Simulation summary

crystal; space group; method; unit-cell volume [Å³]; number of atoms in the cell; volume per atom [Å³]
Rb2HfO3; Cmc21; r²SCAN+rVV10; 542.2; 24; 22.59